Calculated properties

Calculations on Tb5Ge3C (P63/mcm) with DFT (r2SCAN) yield a unit cell volume (Z = 2) of 409.1 Å³. With r2SCAN+D3(BJ)-ATM, we obtain for orthorhombic Ti$_3$B$_3$N (Cmcm) a volume of the unit cell of 261.4 Å³ and a number of formula units Z of 4. With r2SCAN+rVV10, we obtain for orthorhombic NaSi$_2$N$_3$ (Cmc2$_1$) a unit cell volume (24 atoms) of 251.8 Å³. With DFT (r2SCAN), we obtain for orthorhombic Ni$_2$Ge (Pmmn) a volume of the unit cell (6 atoms) of 70.44 Å³ and a volume per atom of 11.74 Å³. Calculations on monoclinic C$_{12}$H$_9$ClN$_4$O$_3$ (Cc) with r2SCAN+rVV10 yield a volume of the conventional unit cell of 1234 Å³, a number of atoms in the cell of 116 and a volume per atom of 10.64 Å³. Calculations on orthorhombic SbAsS$_2$F$_2$ (Pmn2$_1$) with HSE06+D3(BJ) yield a volume of the unit cell (12 atoms) of 203.5 Å³ and a volume per atom of 16.96 Å³. With DFT (PBE), we obtain for orthorhombic TiTaO$_4$ (Cmmm) a cell volume of 137.2 Å³ and a number of atoms in the cell of 12. Calculations on K2TeO3 (Cc) with DFT (r2SCAN) yield a cell volume of 479.4 Å³, a number of formula units Z of 4 and a volume per atom of 19.98 Å³. Calculations on ZnO with HSE12s yield a unit-cell volume of 47.15 Å³ and a number of formula units Z of 2. Calculations on orthorhombic Cd$_3$HgSeS$_3$ (Amm2) with MACE-MPA-0 (machine-learned potential) yield a volume of the conventional unit cell of 439.1 Å³ and a number of formula units Z of 2. With DFT (r2SCAN), we obtain for orthorhombic Ta$_5$Ge (Cmmm) a unit cell volume of 209.7 Å³, a number of atoms in the cell of 12 and a volume per atom of 17.47 Å³. Calculations on trigonal B$_2$NAs (P3m1) with rev-vdW-DF2 yield a unit cell volume of 144.4 Å³ and a number of atoms in the cell of 12. Calculations on hexagonal ScSe (P$\bar{6}$m2) with DFT (r2SCAN) yield a unit cell volume (Z = 1) of 41.46 Å³ and a volume per atom of 20.73 Å³. With DFT (r2SCAN), we obtain for rhombohedral Fe$_7$RhSe$_{16}$ (R$\bar{3}$) a unit cell volume (hexagonal axes) of 1168 Å³, a number of atoms in the cell of 72 and a volume per atom of 16.22 Å³. Calculations on ZrSiC2 (P63mc) with DFT (PBEsol) yield a unit cell volume (8 atoms) of 105.6 Å³. With DFT (r2SCAN), we obtain for tetragonal Sn$_3$Si$_7$ (I$\bar{4}$m2) a unit-cell volume (20 atoms) of 479.7 Å³. Calculations on CaMg2Pd2 (I4/mmm) with DFT (r2SCAN) yield a unit cell volume (Z = 2) of 208.3 Å³ and a volume per atom of 20.83 Å³. With PET-MAD-S 1.6 (machine-learned potential), we obtain for Lu2WO6 (I-42m) a unit cell volume (Z = 2) of 243.2 Å³. Calculations on CuMnO2 (P-1) with PET-OMat-S (machine-learned potential) yield a cell volume V (4 atoms) of 48.47 Å³. With r2SCAN+rVV10, we obtain for monoclinic AuAlF$_8$ (C2/m) a cell volume V of 530.8 Å³, a number of formula units Z of 4 and a volume per atom of 13.27 Å³. With MACE-MPA-0 (machine-learned potential), we obtain for cubic HgSO$_4$ (F$\bar{4}$3m) a cell volume (Z = 4) of 632.2 Å³. Calculations on orthorhombic Ti$_6$MoCu (Pmmm) with r2SCAN+SOC yield a cell volume V of 128.7 Å³, a number of formula units Z of 1 and a volume per atom of 16.08 Å³. With hybrid DFT (HSE06), we obtain for Pb₆Cd₂TeSSe₆ (No. 107) a cell volume (32 atoms) of 903.9 Å³ and a volume per atom of 28.25 Å³. Calculations on rhombohedral K$_3$Pd$_8$Hg (R3m) with DFT (r2SCAN) yield a unit-cell volume (hexagonal axes, 36 atoms) of 713.9 Å³. With DFT (r2SCAN), we obtain for GdRhBi (F-43m) a volume of the conventional unit cell of 296.6 Å³ and a number of formula units Z of 4. Calculations on orthorhombic Sr$_2$Ag$_3$Au (Fmmm) with DFT (r2SCAN) yield a unit cell volume (Z = 8) of 1260 Å³. Calculations on rhombohedral Li$_2$BiTaO$_6$ (R3) with r2SCAN+rVV10 yield a unit cell volume (hexagonal axes, Z = 6) of 653.4 Å³. With r2SCAN+U, we obtain for monoclinic Mg$_8$Ni$_{15}$RhO$_{24}$ (Cm) a volume of the conventional unit cell (96 atoms) of 895.7 Å³. With DFT (PBEsol), we obtain for orthorhombic NbAuLi (Cmme) a volume of the conventional unit cell (Z = 4) of 197.9 Å³. Calculations on tetragonal Cu$_2$VS$_4$ (P$\bar{4}$2m) with HSE06+D3(BJ) yield a unit cell volume (7 atoms) of 135.5 Å³. With DFT (PBEsol), we obtain for cubic Li$_3$Dy (Fm$\bar{3}$m) a conventional cell volume (Z = 4) of 388.5 Å³. Calculations on tetragonal HfHg (P4/nmm) with DFT (r2SCAN) yield a unit cell volume (4 atoms) of 85.68 Å³.